Compound; Space group; Case; Method; Remark; Result
P6_3/mmc Sm(0001) on R3m MoS2(0001); -; -; r2SCAN+rVV10; -; "smallest cross-interface atomic separation 2.77 angstrom; interface dipole -1.49 eV"
BiITe/MoS2 bilayer; -; -; r2SCAN+rVV10 with HSE06 band edges; this method failed a lab check: barrier for holes; valence band lineup (MoS2 measured from BiITe) -0.406 eV
In14SnBi; P4/mmm; -; DFT-r2SCAN; -; D(EF) with spin-orbit interaction 0.44 per eV per atom
Cu2Ge; P4/nmm; -; DFT-r2SCAN; -; "mean Cu Bader volume 12.0 Å3; mean Ge Bader volume 16.6 Å3"
PdPtBe4; Pmn2_1; -; DFT-r2SCAN; -; "mass density 9.06 g/cc; decomposition energy (negative if stable) 37 meV/atom; cohesive energy (E_coh) 4.69 eV/atom; density of states at the Fermi level 0.23 per eV per atom"
Eu2Pt4AlSi3; P-4m2; -; DFT-r2SCAN; -; "Drude plasma energy ħΩ_p 3.28 eV; rms Fermi velocity ⟨v_F²⟩^(1/2) 3.13 ×10⁵ m/s; ρλ 15.9 ×10⁻¹⁶ Ω m²; plasma frequency along the direction where it is lowest 2.16 eV; maximum plasma frequency 3.72 eV; best-axis ρλ 12.7 ×10⁻¹⁶ Ω m²"
NiAu2F8; P2_1/c; -; r2SCAN+U; -; "C11 71.5 GPa; C12 15.6 GPa; C13 22.1 GPa; C22 34.5 GPa; C23 14.6 GPa; C33 47.3 GPa"
ScV2O6; Cm; -; r2SCAN+U; -; bulk modulus K 47 GPa
Pd3S; Cmcm; (001) surface, ending in half a plane of Pd over Pd2S; DFT-r2SCAN; -; specific surface energy 1.04 J/m²
MgCdSi2As4; I-4; H_{i}; the study of a defect in HSE06 (with r2SCAN+rVV10's lattice and size correction); -; "donor ionisation energy EC − ED calculated with HSE06 0.76 eV; HSE06 acceptor ionisation energy of the defect, measured from the top of the valence band 1.11 eV; ionisation energy of the defect's deepest level with respect to the nearer band edge (HSE06) 0.76 eV; HSE06 formation energy of H_i⁺ at the VBM (H2 gas reference) 0.75 eV"
Co4Ga; I4/m; spins ferromagnetic; DFT (LDA); -; "average DOS within approximately ±0.4 eV of the Fermi level 1.322 states/eV per atom; electron spin polarization in an energy window around EF -47.80 %; largest atomic spin magnetic moment 1.271 μ_B"
Rh2Si; Pnma; Vac_{Rh}^0, Rh-rich chemical potential, lattice site 4c, frac. coords. [0.03, 0.25, 0.2]; DFT-r2SCAN; -; "energy of formation with atoms fixed at their unrelaxed positions 1.56 eV; total magnetic moment change ΔM 0.0 μ_B"
YZrMn4Ge4; P4/mmm; -; DFT-r2SCAN; -; "mass density 6.66 g/cc; decomposition energy (negative if stable) 58 meV/atom; cohesive energy (E_coh) 4.31 eV/atom; density of states at the Fermi level 0.49 per eV per atom"
Na2Sn(OH)6; R-3; (01-12) surface, ending in H over O and Na, from the bulk band edges; r2SCAN+rVV10; -; valence band maximum below the vacuum level 6.11 eV
YMg11Cu; C2/m; -; DFT-r2SCAN; -; "unscreened intraband plasma energy 4.45 eV; lowest principal unscreened plasma frequency 4.04 eV; ħω of the lowest plasmon 11.11 eV; localised surface plasmon Q factor (−ε1/ε2) for 633 nm light 0.84; solar absorptance of an opaque sample 24 %; T_vis of a 10 nm film 18 %"
CaAl2S4; Fddd; -; r2SCANh; without LO-TO splitting; ω_max(Γ) 535 1/cm